Hg4MgO5 (space group I-4) was studied in r2SCAN meta-GGA, where its density equals 9.217 g/cm^3, its mean NN distance equals 2.110 Å, its unit cell dimension a equals 7.984 Å, its c-axis length equals 5.125 Å and its average distance between Hg and its 4 nearest neighbours equals 2.263 Å.
Within r²SCAN with HSE06 band edges, a missing N atom (v(N)) in AlCa3N3 (space group P2_1/c) (site 4e at 0.34 0.07 0.68, in the growth that favours it most) is found to have a formation energy at the VBM for charge state +3 of -2.24 eV, a formation energy at the VBM for charge state +2 of -1.78 eV, a formation energy at the VBM for charge state +1 of -0.48 eV, a formation energy at the VBM for charge state 0 of 2.68 eV, a formation energy at the VBM for charge state -1 of 6.05 eV and a formation energy at the VBM for charge state -2 of 9.76 eV.
Within r²SCAN+U+rVV10, Cl8MnPb2Tl (space group P2/m) is found to have a Mn quadrupolar coupling constant CQ (absolute value) of 6.64 MHz and a highest Mn NQR frequency of 1.80 MHz.
Within r2SCAN meta-GGA, Al3Mg2Pt4 (space group Cmce) is found to have a density of states at the Fermi level with spin-orbit coupling of 0.32 per eV per atom and a binding energy per atom relative to free atoms (SOC included) of 4.79 eV atom⁻¹.
Within r2SCAN meta-GGA, Fe4Sb3 (space group C2/m) is found to have a formation enthalpy of 0.10 eV atom⁻¹.
Within r2SCAN meta-GGA, Co3SnTe5 (space group P2/m) is found to have a spin contribution to the total magnetic moment with SOC of 1.24 μB per formula unit.
BInPSb (space group P2_1/m) was studied in r2SCAN meta-GGA (remark: doubtful: it relaxed to a cell whose proportions differ from the given one's by over 8%), where its D(E) averaged from about 0.2 eV below to about 0.2 eV above EF equals 0.360 states/eV per atom.
Within vdW-DF-cx, Mg5Se4Te (space group Immm) is found to have a formation enthalpy of -1.27 eV atom⁻¹.
Sr2Pd4Sb3As (space group P-4m2) was studied in HSE06 hybrid DFT, where its calculated bandgap energy equals 0.00 eV.
Within r²SCAN+rVV10, hexagonal CdSe(11-20) covered by tetragonal CaWO4(001) is found to have a work of separation per unit area of 0.52 J/m2, a d_min (film–substrate) of 2.39 Å and an interface dipole Δ of -0.37 eV.
Within r2SCAN meta-GGA, GePd3Sc4 (space group R-3m) is found to have an electric field gradient Vzz at Ge of -0.82 ×10²¹ V/m², an EFG asymmetry parameter η at the Ge site of 0.00, a Ge quadrupolar coupling constant CQ (absolute value) of 3.87 MHz and a highest Ge NQR frequency of 0.645 MHz.
CsTaOBr4 (space group C2) was studied in GGA-PBEsol, where its calculated bandgap energy equals 2.25 eV.